{"formula": "ordered Hf0.5Zr0.5C", "sg": "No. 187", "xc": "SOGGA", "unit-cell volume (16 atoms) [Å³]": 198.2}